Computed values

rhombohedral TaAl2NaN4 in R-3m
functional: r2SCAN+rVV10
volume of the unit cell (hexagonal axes): 272.2 Å³
number of formula units Z: 3
volume per atom: 11.34 Å³

Pd5Te in C2/m
functional: r2SCAN meta-GGA
volume of the conventional unit cell (Z = 4): 389.5 Å³